DFT results

HSE06@PBE predicts that ordered Mg0.5Hg0.5Te (#160) has a calculated minimum direct energy gap of 0.948 eV. PET-OMAD-S (machine-learned potential) predicts that CaPbS2 (#123) has a V/N of 24.2 Å^3/atom.